Simulation summary

bcc molybdenum / CHGNet 0.3.0 (machine-learned potential) / unit cell volume 31.82 Å³ / number of atoms in the cell 2
NaRaP in P-62m / r2SCAN / unit cell volume (9 atoms) 274.3 Å³
K3Li2I5 in Imm2 / r2SCAN / unit cell volume (20 atoms) 798.8 Å³
Sr₃SnTiO₇ (strontium tin titanium oxide) in I4mm / MACE-MPA-0 (machine-learned potential) / unit cell volume 335.8 Å³ / number of atoms in the cell 24
Sc₄RhIn intermetallic in P4/mmm / r2SCAN / unit cell volume (Z = 1) 127.5 Å³
W₅B₂C₄ in P6₃/mmc / r2SCAN / unit cell volume 223.7 Å³ / number of formula units Z 2
C₂₆H₁₆Te₂ in P2₁/c / HSE06+D3 / unit cell volume (88 atoms) 987.5 Å³
RuNiGe₂ (ruthenium nickel germanide) in P4/mmm / PBE / unit cell volume (Z = 1) 55.10 Å³
KSrSb (potassium strontium antimonide) in P4/nmm / PET-OMat-S (machine-learned potential) / unit cell volume 267.4 Å³ / number of atoms in the cell 6 / volume per atom 44.56 Å³
ZrScAg₃Hg₃ intermetallic in Pm / PBEsol / unit cell volume (Z = 1) 153.6 Å³
TaWMo₃N₅ (tantalum tungsten molybdenum nitride) in P3m1 / PET-OMAD-S (machine-learned potential) / unit cell volume (10 atoms) 101.0 Å³
Pb₂FeRuO₆ (lead iron ruthenium oxide) in C2/m / r2SCAN / unit cell volume 245.8 Å³ / number of atoms in the cell 20
Zn2SnGe2O8 in C2/m / rigid-ion Morse (force field) / unit cell volume 286.5 Å³ / number of formula units Z 2
disodium calcium diphosphate (Na₂CaP₂O₇) in P1̄ / r2SCAN / unit cell volume 315.1 Å³ / number of formula units Z 2
WTiC2 in R-3m / vdW-DF3-opt1 / unit cell volume (hexagonal axes) 121.4 Å³ / number of formula units Z 3
Rb2K4Mg3Si3Te6Se6 in C2 / r2SCAN+rVV10 / unit cell volume 1632 Å³ / number of formula units Z 2
Li₂YCuAs₂ (lithium yttrium copper arsenide) in P3m1 / PBE / unit cell volume 101.3 Å³ / number of formula units Z 1
Ruddlesden-Popper Ba2ZrO4 in I4/mmm / LDA / unit cell volume (14 atoms) 226.4 Å³ / volume per atom 16.17 Å³
ordered Sn₀.₅Si₀.₅C in P4̄m2 / PBE+D3 / unit cell volume (4 atoms) 52.13 Å³
Cs2BaSn2Te4 in C2/m / HSE06 / unit cell volume 780.4 Å³ / number of atoms in the cell 18 / volume per atom 43.36 Å³
La2Ti4O11 in P321 / r2SCAN / unit cell volume 396.4 Å³ / number of formula units Z 2 / volume per atom 11.66 Å³
In₄PSb₃ in Amm2 / PET-OMAD-S (machine-learned potential) / unit cell volume 513.6 Å³ / number of formula units Z 2
wurtzite-derived Mg₂PN₃ / HSE06 / unit cell volume 256.8 Å³ / number of atoms in the cell 24 / volume per atom 10.70 Å³
Ti3Mn3Si2As in P-62m / r2SCAN / unit cell volume 132.2 Å³ / number of atoms in the cell 9
ZrTi₃N₃ (zirconium titanium nitride) in R3m / r2SCAN / unit cell volume (hexagonal axes, Z = 3) 242.6 Å³ / volume per atom 11.55 Å³
MnZn₃N (manganese zinc nitride) in P4/mmm / r2SCAN / unit cell volume (Z = 1) 66.64 Å³
La₂OsAgC (lanthanum osmium silver carbide) in P4/mmm / r2SCAN / unit cell volume 112.4 Å³ / number of atoms in the cell 5
In5NAs4 in R3m / r2SCAN+rVV10 / unit cell volume (hexagonal axes, 30 atoms) 762.8 Å³
Mg₅CdSe₆ (magnesium cadmium selenide) in Cm / HSE06 / unit cell volume 642.9 Å³ / number of atoms in the cell 24
IrPdBe₂ intermetallic in Fm3̄m / r2SCAN / unit cell volume (Z = 4) 174.1 Å³ / volume per atom 10.88 Å³
LaYBi2 in P4/mmm / HSE06 / unit cell volume 136.0 Å³ / number of formula units Z 1
Ta₂CrB₂ (tantalum chromium boride) in P4/mbm / PBEsol / unit cell volume 111.3 Å³ / number of formula units Z 2